Within vdW-DF-cx, Ba₂CuP₂ (C2/m, no. 12) is found to have a unit-cell volume of 535.2 Å³ and a number of atoms in the cell of 20.

Within SevenNet-l3i5 (machine-learned potential), CdGa₂GeN₄ (I4̄, no. 82) is found to have a unit-cell volume (16 atoms) of 202.2 Å³.

Sc₃Cu₄Sn₄ (Immm, no. 71) was studied in DFT-r2SCAN, where its unit-cell volume (22 atoms) equals 414.5 Å³.

Within DFT-PBE, BaCaZr₂O₆ (P4/mmm, no. 123) is found to have a unit-cell volume of 146.3 Å³ and a number of atoms in the cell of 10.

Within MS2, HfMo₂Si₆ (C222, no. 21) is found to have a unit-cell volume (Z = 2) of 253.5 Å³.

Within DFT (LDA), 1T-PtSe₂ is found to have a unit-cell volume of 57.40 Å³ and a number of formula units Z of 1.

LaHf2F11 (Ibam) was studied in DFT-r2SCAN, where its unit-cell volume (56 atoms) equals 872.5 Å³ and its volume per atom equals 15.58 Å³.

Within PBE+D3, rock salt AgCl (Fm3̄m, no. 225) is found to have a unit-cell volume of 169.0 Å³ and a number of atoms in the cell of 8.

Within rev-vdW-DF2, Pb₂RuTaO₆ (Pmm2, no. 25) is found to have a unit-cell volume (Z = 1) of 130.4 Å³ and a volume per atom of 13.04 Å³.

AgBi (Pmma, no. 51) was studied in DFT-r2SCAN, where its unit-cell volume (8 atoms) equals 198.5 Å³.

ZrBeAs (P4/nmm, no. 129) was studied in DFT-r2SCAN, where its unit-cell volume equals 93.72 Å³ and its number of formula units Z equals 2.

Within PET-OMat-S (machine-learned potential), Ti₂Co₅NiAl₄ (I4/mmm, no. 139) is found to have a unit-cell volume (24 atoms) of 294.6 Å³.